DFT results

We ran LDA on Ga2Al3P5 (Cm) and found that its volume of the unit cell (20 atoms) is 401.8 Å³.
We ran r²SCAN+D4 on GaTeI (P3m1) and found that its volume of the unit cell (3 atoms) is 105.6 Å³.
We ran r²SCAN+rVV10 on ZnBe2Cl6 (Ccce) and found that its volume of the unit cell (Z = 4) is 745.9 Å³.
We ran r2SCAN on the V-Co-Ni compound V2CoNi5 (Pbam) and found that its volume of the unit cell (Z = 2) is 175.2 Å³.
When RbBi(SO4)2 (R-3) is calculated with r2SCAN, the volume of the unit cell (hexagonal axes) is 556.6 Å³, the number of atoms in the cell is 36 and the volume per atom is 15.46 Å³.
We ran PBEsol on zinc-blende CdSe (F-43m) and found that its volume of the unit cell is 224.3 Å³ and its number of atoms in the cell is 8.
We ran r2SCAN on Ge2Sn3SiN8 (Pm) and found that its volume of the unit cell is 197.4 Å³, its number of formula units Z is 1 and its volume per atom is 14.10 Å³.
When KCsClI (P4/mmm) is calculated with WC, the volume of the unit cell is 180.7 Å³, the number of formula units Z is 1 and the volume per atom is 45.16 Å³.
When Li2MnTeO6 (R3) is calculated with r²SCAN+U, the volume of the unit cell (hexagonal axes) is 310.5 Å³ and the number of atoms in the cell is 30.
When K3La3S3Te2Se (Cm) is calculated with PBEsol+D3(BJ), the volume of the unit cell is 722.2 Å³, the number of atoms in the cell is 24 and the volume per atom is 30.09 Å³.
We ran PBEsol on the vanadium indium nitride V2InN (P6_3/mmc) and found that its volume of the unit cell (Z = 2) is 102.2 Å³ and its volume per atom is 12.78 Å³.
When the Ta-Nb-Ir compound Ta2NbIr (Fm-3m) is calculated with PET-MAD-S 1.6 (machine-learned potential), the volume of the unit cell (Z = 4) is 267.3 Å³ and the volume per atom is 16.71 Å³.